Crystal  Symmetry  Functional  Bulk over shear modulus  Longitudinal sound speed [km/s]  Transverse sound speed [km/s]  Mean sound speed [km/s]  Debye temperature [K]  Minimum lattice thermal conductivity [W/(m K)]
Rb3SiF7  P4/mbm  DFT-r2SCAN  2.11  3.68  1.99  2.22  260  0.66